Computed values

| Crystal | Space group | Theory | Remark | Energy of formation [eV per atom] |
|---|---|---|---|---|
| C15H14N2O3 | C2/c | r2SCAN+rVV10 | - | -0.17 |
| Bi2 Ca1 Mg2 | P-3m1 | hybrid DFT (HSE06) | - | -0.68 |
| rock-salt LuTe | Fm-3m | r2SCAN+rVV10 | - | -1.26 |
| Bi2 Cl1 In1 Se2 Te2 | Cm | rev-vdW-DF2 | doubtful: it includes the strain energy of another functional's geometry | -0.43 |
| Pa1 S2 | P-62m | DFT (r2SCAN) | - | -1.92 |
| Au1 Cs1 Na2 O2 | Pnnm | DFT (r2SCAN) | - | -1.18 |
| Cl3 Pa1 | Cmcm | r2SCAN+rVV10 | - | -2.16 |
| Al2 Ba1 Ge2 La1 | P-3m1 | r2SCAN+D3(BJ) | doubtful: it includes the strain energy of another functional's geometry | -0.67 |
| Cd1 Hg1 S6 Zn4 | P3m1 | DFT-PBEsol | - | -0.64 |
| As2 Ba1 P1 | C2 | r2SCAN+rVV10 | - | -0.78 |
| H2 Na2 Pd1 | I4/mmm | DFT (r2SCAN) | - | -0.32 |
| Cu3 Hf1 S3 Se1 | R3m | AM05 | - | -0.56 |
| Co1 Ni1 Se3 | Cmc21 | PET-OMat-S (machine-learned potential) | - | -0.24 |
| Br8 K6 Mg1 | Fm-3m | r2SCAN+rVV10 | - | -1.91 |
| Ag1 Ge1 Ni1 Sr1 | P4/nmm | DFT (r2SCAN) | - | -0.34 |
| Bi1 Li1 O2 | Pmn21 | HSEsol | - | -1.45 |